DFT results

PET-OMAD-S (machine-learned potential) run on ZnMoO4 in P2/c finished: unit-cell volume (Z = 2) = 130.1 Å³, volume per atom = 10.84 Å³
r2SCAN run on NbRuO4 in Cmmm, no. 65 finished: unit-cell volume (12 atoms) = 134.2 Å³
PBEsol run on TiGeSi in Fdd2 finished: unit cell volume (Z = 8) = 351.1 Å³
r2SCAN+rVV10 run on C2H10N2O8P2Zn2 in C2/c, no. 15 finished: unit cell volume = 939.1 Å³, number of formula units Z = 4, volume per atom = 9.030 Å³
PBE run on Sr3HfTiO7 in I4mm finished: unit cell volume = 340.0 Å³, number of formula units Z = 2
HSE12s run on SrPdCuZn in R3m, no. 160 finished: conventional cell volume (hexagonal axes) = 265.7 Å³, number of atoms in the cell = 12
r2SCAN+rVV10 run on Cs2PbSbH in P2_1/m, no. 11 finished: unit-cell volume (Z = 2) = 387.8 Å³
LDA run on CdIn2SiP4 in I-42m, no. 121 finished: unit cell volume (Z = 2) = 362.5 Å³, volume per atom = 22.66 Å³
HSE06 run on Ag3BeAlSi4O12 in Cc, no. 9 finished: unit-cell volume = 1450 Å³, number of formula units Z = 4
HSE06 run on TaTi2Ni3Al18 in C2, no. 5 finished: unit cell volume (48 atoms) = 717.5 Å³
r2SCAN+rVV10 run on AcRh in Pm-3m finished: unit-cell volume (Z = 1) = 49.86 Å³
r2SCAN run on RhPt2Zn5 in I4/mmm, no. 139 finished: unit cell volume (16 atoms) = 222.7 Å³
vdW-DF run on PdSn4 in Ccce, no. 68 finished: volume of the conventional unit cell (20 atoms) = 546.8 Å³
r2SCAN+D3(BJ) run on KRbRuS2Cl4 in I-4m2 finished: volume of the unit cell = 448.3 Å³, number of formula units Z = 2, volume per atom = 24.90 Å³
PET-OMat-S (machine-learned potential) run on Pd4S in P-421c finished: conventional cell volume = 151.8 Å³, number of atoms in the cell = 10, volume per atom = 15.18 Å³
r2SCAN run on BeAl2SiO6 in Cmce, no. 64 finished: conventional cell volume = 681.6 Å³, number of atoms in the cell = 80